DFT results

Formula	Symmetry	Functional	DOS at EF [per eV per atom]
hexagonal Zr6RhIn2	P-62m	r2SCAN	1.00